Simulation summary

formula; symmetry; theory; remark; result
ZnMgNBr; Pnma, no. 62; r²SCAN; -; total spin moment 0.00 μB/formula unit
Sc2TiAl; Fm-3m; GGA-PBEsol; other calculations of this phase find no net moment; total magnetic moment 2.72 μB/formula unit
Mg5Te4S; I-4m2, no. 119; r²SCAN+rVV10; -; magnetic moment 0.00 μB per formula unit
ZrAg2Cs2Te4; P42/mcm, no. 132; r²SCAN; -; net moment 0.00 μB per formula unit
Bi2LaBa3; P4/mmm, no. 123; GGA-PBE; -; magnetic moment 0.00 μB per formula unit
Pb3F10; C2/m, no. 12; r²SCAN+rVV10; -; net moment 0.00 μB/formula unit
RhK3O4; I-42m, no. 121; r²SCAN; -; total magnetic moment per formula unit 0.00 μB
γ′-Co3Ti; -; LDA (VWN); -; net magnetic moment per formula unit 0.00 μB